Simulation summary

compound, symmetry, functional, E_form [eV/atom]
calcium copper zinc germanide (CaCuZnGe2), "I-4m2, tetragonal", DFT-r2SCAN, -0.42